Simulation summary

Calculations on BiN2F5 (space group Immm, No. 71) with HSE06+D3 yield a longest center-to-vertex distance in the Bi coordination polyhedron of 2.136 angstrom.